First-principles data

Formula; Symmetry; Method; Fermi-level DOS including spin-orbit effects [per eV per atom]; E_coh (SOC) [eV/atom]
WCo3; P-6m2; r²SCAN; 0.95; 5.06